First-principles data

- IrPt₃Ge₄ (Pm): r2SCAN bulk modulus 173 GPa
- Cs2Sb2STe3 (P1): PBEsol bulk modulus 11 GPa
- L10 MnIr: r2SCAN bulk modulus 225 GPa
- BeCN₂ (I-42d): r2SCAN bulk modulus 113 GPa